First-principles data

Within r²SCAN with HSE06 band edges, Eu on the Nd site (EuNd) in I<sub>3</sub>NdO<sub>9</sub> in P2<sub>1</sub>/c (remark: 4f levels left out) is found to have a transition level above valence band (0/-1) of 3.21 eV and a transition level below conduction band (0/-1) of 1.70 eV. Within DD-RSH-CAM, C on the O site (CO) in OI-HfO<sub>2</sub> (8c lattice site at (0.13, 0.71, 0.37) in reduced coordinates) is found to have a transition level above valence band (+4/+3) of 3.10 eV, a transition level below conduction band (+4/+3) of 3.90 eV, a transition level above valence band (-1/-2) of 4.45 eV and a transition level below conduction band (-1/-2) of 2.54 eV. A native Au interstitial (Au<sub>i</sub>) in AuK<sub>2</sub>P in Cmcm was studied in r²SCAN+rVV10 with HSE06 band edges (remark: further charges may be stable), where its transition level above valence band (+1/-1) equals 1.38 eV and its transition level below conduction band (+1/-1) equals 0.11 eV. Within r²SCAN with HSE06 band edges, a native Sn interstitial (Sn<sub>i</sub>) in CN<sub>2</sub>OSn<sub>2</sub> in Pccn (remark: further charges may be stable) is found to have a transition level above valence band (+2/0) of 0.59 eV, a transition level below conduction band (+2/0) of 1.41 eV, a transition level above valence band (0/-2) of 1.64 eV and a transition level below conduction band (0/-2) of 0.36 eV. Zr on Sc's site in BaSc2Te4 in Pnma (site 4c at 0.08 0.25 0.9) was studied in r²SCAN+rVV10 with HSE06 band edges, where its transition level above valence band (+1/0) equals 0.82 eV and its transition level below conduction band (+1/0) equals 0.22 eV. Zn vacancy in BaZnO2 in P3121 was studied in r²SCAN with HSE06 band edges (remark: further charges may be stable), where its transition level above valence band (+2/+1) equals 0.35 eV, its transition level below conduction band (+2/+1) equals 3.58 eV, its transition level above valence band (-1/-2) equals 1.41 eV and its transition level below conduction band (-1/-2) equals 2.53 eV. Br on the S site (BrS) in IrSSi in P2<sub>1</sub>/c was studied in r²SCAN with HSE06 band edges (remark: further charges may be stable), where its transition level above valence band (+1/0) equals 1.78 eV and its transition level below conduction band (+1/0) equals 0.04 eV. Within r²SCAN, Hf on Si's site next to Si on N's site in β-Si3N4 in P63/m is found to have a transition level above valence band (+1/0) of 2.42 eV, a transition level above valence band (0/-1) of 2.81 eV and a transition level above valence band (-1/-2) of 3.98 eV.